DFT results

According to DFT-LDA, Zn₆S₃Se₂Te [No. 156] has a cell volume V of 253.2 Å³, a number of atoms in the cell of 12 and a volume per atom of 21.10 Å³.
At the GGA-PBEsol level, PtCa₈ [No. 225] shows a cell volume V of 1351 Å³, a number of formula units Z of 4 and a volume per atom of 37.54 Å³.
According to GGA-PBEsol, ordered Cd₀.₅Zn₀.₅O [No. 156] has a cell volume V of 55.75 Å³ and a number of atoms in the cell of 4.
At the r²SCAN level, B₂PAs [No. 122] shows a cell volume V (16 atoms) of 201.9 Å³ and a volume per atom of 12.62 Å³.